Simulation summary

K$_2$Ge$_2$CS in P3m1 | SevenNet-l3i5 (machine-learned potential) | volume of the conventional unit cell 128.9 Å³ | number of atoms in the cell 6
CeRu4P12 in Im-3 | vdW-DF3-opt2 | unit cell volume 524.6 Å³ | number of formula units Z 2
B2 CoAl | GGA-PBEsol | unit cell volume 22.52 Å³ | number of atoms in the cell 2
ilmenite-type MnNiO$_3$ | GGA-PBE (remark: not the ground state) | unit cell volume (hexagonal axes, Z = 6) 290.8 Å³
HfNbSi$_2$C$_4$ in P3m1 | r2SCAN meta-GGA | volume of the conventional unit cell (8 atoms) 101.4 Å³ | volume per atom 12.68 Å³
BaMg$_2$CdGa in I4mm | r2SCAN+D3(BJ)-ATM | unit cell volume (Z = 2) 270.9 Å³
Nb$_2$InSn in Pm | r2SCAN meta-GGA | unit cell volume (Z = 18) 1553 Å³
MgZrTa in Cmme | GGA-PBEsol | unit cell volume 243.8 Å³ | number of atoms in the cell 12
TiAgAl$_2$ in I$\bar{4}$m2 | SevenNet-0 (machine-learned potential) | unit-cell volume 131.7 Å³ | number of formula units Z 2
Rb4TiSe4 in P-43m | PET-OMAD-S (machine-learned potential) | unit cell volume (9 atoms) 318.3 Å³ | volume per atom 35.37 Å³
CuAuSn$_8$ in C222 | GGA-PBEsol | volume of the unit cell 481.8 Å³ | number of atoms in the cell 20
Ge$_3$Si$_2$C$_7$ in Cm | GGA-PBE | unit cell volume 266.9 Å³ | number of formula units Z 2 | volume per atom 11.12 Å³
SnO$_2$ in Cc | GGA-PBEsol | cell volume 533.3 Å³ | number of formula units Z 8
In$_2$GaAlSb$_4$ in Pmm2 | r2SCAN meta-GGA | volume of the unit cell 255.3 Å³ | number of formula units Z 1
NdCo2B2 in P2_1/c | r2SCAN meta-GGA | cell volume (20 atoms) 249.2 Å³ | volume per atom 12.46 Å³
TiV3O6 in R3 | r2SCAN meta-GGA | unit cell volume (hexagonal axes) 305.4 Å³ | number of atoms in the cell 30 | volume per atom 10.18 Å³